Simulation summary

Fr₂LuAgI₅Br (I4mm); r2SCAN; unit cell volume (Z = 2): 845.4 Å³
HfTa3 (P-6m2); LDA; unit cell volume (4 atoms): 72.59 Å³; volume per atom: 18.15 Å³
Zr3HfO8 (Pmmm); SevenNet-0 (machine-learned potential); unit cell volume: 135.0 Å³; number of formula units Z: 1
ScReAl (Imma); PBEsol; unit cell volume (12 atoms): 202.1 Å³